First-principles data

AgRhBa4 in C2/c, No. 15 by r2SCAN+rVV10 → bulk modulus 15 GPa